r2SCAN+U predicts that Cs3Li2UCl9 (P-3m1) has an occupation n_5p per Cs atom of 6.0, a barycentre of the filled part of the Cs 5p band referenced to the valence band edge Ev of -6.90 eV, an occupation n_6d per U atom of 2.2, an occupation n_5f per U atom of 2.8, a barycentre of the filled part of the U 5f band referenced to the valence band edge Ev of -0.84 eV and an occupation n_3p per Cl atom of 5.6.
DFT (r2SCAN) gives Sr2CaZn (Imm2) a cell volume per atom of 39.2 Å^3/atom.